Simulation summary

Q: What does r2SCAN+rVV10 give for TlHgCdCl5 (C2/c)?
A: The mean Bader basin volume (Tl) is 31.4 Å³, the mean Bader basin volume (Hg) is 24.6 Å³, the mean Bader basin volume (Cd) is 16.0 Å³ and the mean Bader basin volume (Cl) is 30.5 Å³.

Q: What does r2SCAN+rVV10 give for monoclinic Cs₃TlO₃ (C2/m)?
A: The nearest neighbours (Tl–O) is 2.13 Å and the nearest neighbours (Cs–O) is 2.79 Å.

Task: estimate the r2SCAN result for rhombohedral SnTa(PO₄)₃ (R3c).
Answer: largest electrons' part of the Pockels coefficient 0.94 pm/V

Task: estimate the PBEsol result for Hf4C3 (R-3m).
Answer: formation energy -0.9 eV/atom

Task: estimate the r2SCAN result for Nb on a-HfO₂ (remark: a learned potential made the glass).
Answer: work function of the parted electrode 3.81 eV and unrelaxed work of separation 3.10 J/m²

Task: estimate the PET-OMat-S (machine-learned potential) result for rhombohedral HgCdSTe (R3m) ((0001) in-plane biaxial strain of +1%).
Answer: lowest optical phonon at the zone centre (negative if imaginary) 19.68 cm⁻¹

Q: What does r2SCAN give for monoclinic Ba₂Hg(BO₃)₂ (C2/m)?
A: The electrons per atom (filled shells, O 2p) is 5.1 and the band centre from the valence band top (filled shells, O 2p) is -2.88 eV.

Task: estimate the r2SCAN result for NbPtZn (Immm).
Answer: states at the Fermi level per eV per atom of its element (Nb 4d) 0.75, states at the Fermi level per eV per atom of its element (Pt 5d) 0.12 and states at the Fermi level per eV per atom of its element (Zn 3d) 0.013

Task: estimate the r2SCAN result for trigonal Mo₃CrGa₂C₂ (P3m1).
Answer: absorption of a small sphere in water (400 to 700 nm) 12 μm²/μm³ and absorption of a small sphere in water (700 to 1350 nm) 4.3 μm²/μm³

Task: estimate the r2SCAN + SOC result for CuPt-ordered InGaP₂.
Answer: undoped Seebeck coefficient (a, 600 K) -481 μV/K, undoped Seebeck coefficient (a, 900 K) -319 μV/K, undoped Seebeck coefficient (c, 600 K) -595 μV/K and undoped Seebeck coefficient (c, 900 K) -296 μV/K

Task: estimate the optB86b-vdW result for tetragonal LaAuBi₂ (P4/nmm).
Answer: net magnetic moment 0.0 μB/atom

Q: What does r2SCAN give for Rb3TaTe4 (I-43m)?
A: The hole mass (harmonic mean over directions) is 0.873 m_e.

Q: What does r2SCAN+rVV10 give for orthorhombic K₄P₃ (Cmcm)?
A: The elastic constant (C44) is 9.9 GPa, the elastic constant (C55) is 18.7 GPa and the elastic constant (C66) is 16.8 GPa.

Q: What does r2SCAN give for trigonal BiMgPaO₆ (P312)?
A: The electron mass (in the ab plane) is 3.8 m_e and the electron mass (along c) is 1.1 m_e.

Task: estimate the r2SCAN result for Sr3Mg4In4 (Immm) (remark: metallic, and in good metals electrons carry most of the heat).
Answer: bulk over shear modulus 1.54, longitudinal sound speed 3.97 km/s, transverse sound speed 2.34 km/s, mean sound speed 2.59 km/s, Debye temperature 250 K and minimum lattice thermal conductivity 0.51 W/(m K)

Q: What does r2SCAN give for monoclinic GeSeS (P2₁/c)?
A: The shear modulus is 7 GPa and the Young's modulus is 18 GPa.